When Ba$_2$RhAs in P2$_1$/m is calculated with r2SCAN+rVV10, the K/μ is 4.08, the longitudinal sound velocity v$_L$ is 2.99 km s⁻¹, the transverse speed of sound is 1.28 km s⁻¹, the v$_m$ is 1.45 km s⁻¹, the Debye characteristic temperature is 140 K and the theoretical minimum κ$_L$ is 0.32 W/m·K.

We ran r2SCAN+rVV10 on AgZr$_4$Se$_8$ in R$\bar{3}$m and found that its real part ε$_1$ of the complex permittivity for 633 nm light is 11 and its imaginary part of the dielectric function at 633 nm is 12.

We ran r2SCAN on Y2Si2O7 in P21/m and found that its average partial charge on yttrium by Bader partitioning is 2.33 e, its average partial charge on silicon by Bader partitioning is 3.31 e and its average partial charge on oxygen by Bader partitioning is -1.61 e.

When Hf$_3$GeO$_8$ in I$\bar{4}$2m is calculated with r2SCAN, the number of 5d electrons per hafnium atom in filled states is 1.6, the barycentre of the filled part of the Hf 5d band referenced to the valence band edge E$_v$ is -3.33 eV, the number of 4s electrons per germanium atom in filled states is 0.6, the barycentre of the filled part of the Ge 4s band referenced to the valence band edge E$_v$ is -7.10 eV, the number of 4p electrons per germanium atom in filled states is 0.9 and the barycentre of the filled part of the Ge 4p band referenced to the valence band edge E$_v$ is -4.35 eV.

When YCoIr in Imma is calculated with r2SCAN, the cell volume per atom is 17 Å3/atom.

We ran r2SCAN on Pd6BiSe in R-3m and found that its principal component of the electric field gradient at the bismuth site is 0.94 ×10²¹ V/m², its quadrupole asymmetry parameter for bismuth is 0.00, its modulus of the bismuth nuclear quadrupole coupling e²Qq/h is 9.59 MHz, its highest ν$_{NQR}$(Bi) is 1.60 MHz, its principal component of the electric field gradient at the selenium site is -3.51 ×10²¹ V/m² and its quadrupole asymmetry parameter for selenium is 0.00.

We ran r2SCAN+SOC on p-type transport in AsS$_2$ in P$\bar{1}$ and found that its thermopower at 900 K for a doping level of 1e+18 cm⁻³ is 761 μV/K, its thermopower at 900 K for a doping level of 1e+19 cm⁻³ is 562 μV/K, its thermopower at 900 K for a doping level of 1e+20 cm⁻³ is 365 μV/K and its thermopower at 900 K for a doping level of 1e+21 cm⁻³ is 171 μV/K.

We ran HISS on sperrylite (PtAs$_2$) (at the r2SCAN geometry) and found that its calculated bandgap is 0.9 eV. In experiments on PtAs2 (Pa-3), the band gap is 0.5 eV.

When Cd$_2$Hg$_3$Te$_5$ in R3m is calculated with HISS, the electron effective mass is 0.05 m_0.

When Cs$_2$NaVCl$_6$ in Fm$\bar{3}$m is calculated with r2SCAN+U+rVV10 and HSE06, the position of the strongest infrared absorption band is 304 cm-1, the intensity of the strongest IR band is 1051 km/mol, the total IR intensity is 1616 km/mol and the highest LO frequency of the IR-active modes is 343 cm-1.

When NiCo$_3$O$_8$ in R$\bar{3}$m is calculated with r2SCAN+U+rVV10, the sliding barrier ΔE$_{slide}$ is 1.54 meV Å⁻².

When Au$_2$P$_3$ in C2/m is calculated with r2SCAN, the formation energy per atom is -0.2 eV per atom. Experimentally, it has a formation enthalpy of -24.1 kcal/mol (single crystal, 298 K).

We ran r2SCAN+rVV10 on Rb$_3$SiPo$_3$ in C2/m and found that its number of 4p electrons per rubidium atom in filled states is 6.0, its barycentre of the filled part of the Rb 4p band referenced to the valence band edge E$_v$ is -11.30 eV, its number of 3p electrons per silicon atom in filled states is 2.5, its barycentre of the filled part of the Si 3p band referenced to the valence band edge E$_v$ is -3.70 eV, its number of 6p electrons per polonium atom in filled states is 4.8 and its barycentre of the filled part of the Po 6p band referenced to the valence band edge E$_v$ is -1.25 eV.

When LiTaF$_6$ in R$\bar{3}$ is calculated with r2SCAN, the static dielectric constant is 6.

When Ta2AlC MAX phase in P63/mmc (+2.4% biaxial strain in the (10-10) plane) is calculated with HSE06, the cell volume per atom is 15 Å3/atom.

When the 237Np nuclear gamma resonance (NGR) spectrum of NaMgNpBr$_6$ in P$\bar{3}$1c is calculated with r2SCAN, the Np IS vs. NpAl$_2$ is 29 mm/s.